Simulation summary

SrMg2ZnGa (I4mm, no. 107) / DFT (r2SCAN) / field gradient Vzz (Sr): 3.47 ×10²¹ V/m² / field gradient's asymmetry (Sr): 0.00 / quadrupole coupling size (Sr): 25.6 MHz / highest NQR line (Sr): 4.27 MHz / field gradient Vzz (Mg): 0.37 ×10²¹ V/m² / field gradient's asymmetry (Mg): 0.53
Na4CdPt3O8 (C2/m, no. 12) / DFT (r2SCAN) / field gradient Vzz (Cd): 24.5 ×10²¹ V/m² / field gradient's asymmetry (Cd): 0.17